First-principles data

| formula | space group | functional | remark | result |
|---|---|---|---|---|
| orthorhombic Eu2Co2SiN | Immm | r2SCAN meta-GGA | the magnetic order is undecided | net moment per formula unit 11.88 μB |
| tetragonal BaNiSn3 | I4mm | r2SCAN meta-GGA | - | net magnetic moment 0.00 μB per formula unit |